r²SCAN run on fcc Ni, (110) face, top layer half a plane of Ni, then Ni finished: change in distance of the outermost Ni atoms from the slab midplane on relaxation = -0.15 angstrom
r²SCAN run on tetragonal Mg1 Pd5 Sc4 in P4/mmm, (110) face, top layer Mg1 Pd5 Sc4, then Mg1 Pd5 Sc4 finished: change in distance of the outermost Pd atoms from the slab midplane on relaxation = -0.23 angstrom, change in distance of the outermost Sc atoms from the slab midplane on relaxation = 0.02 angstrom, change in distance of the outermost Mg atoms from the slab midplane on relaxation = 0.00 angstrom
r²SCAN run on SrPtGe3 in I4mm, (100) surface, ending in SrPtGe3 over SrPtGe3 finished: change in distance of the outermost Pt atoms from the slab midplane on relaxation = -0.25 angstrom, change in distance of the outermost Sr atoms from the slab midplane on relaxation = -0.07 angstrom
r²SCAN run on AgVTeO5 in P21/c, (011) surface, ending in AgO over Te and O finished: change in distance of the outermost O atoms from the slab midplane on relaxation = -0.03 angstrom, change in distance of the outermost Ag atoms from the slab midplane on relaxation = -0.40 angstrom
r²SCAN run on monoclinic Cd1 Hg1 O2 in C2/m, (111̄) face, top layer O, then HgCd finished: change in distance of the outermost O atoms from the slab midplane on relaxation = -0.14 angstrom
r²SCAN run on tetragonal Ca1 Fe2 Si2 in I4/mmm, (101) face, top layer half a plane of Ca, then Fe finished: change in distance of the outermost Ca atoms from the slab midplane on relaxation = -0.10 angstrom
r²SCAN run on orthorhombic In5 La3 in Cmcm, (110) face, top layer half a plane of In, then La finished: change in distance of the outermost In atoms from the slab midplane on relaxation = -0.38 angstrom
r²SCAN run on triclinic B4 O11 Sc2 Sr2 in P1̄, (011̄) face, top layer Sr, then O finished: change in distance of the outermost Sr atoms from the slab midplane on relaxation = -0.68 angstrom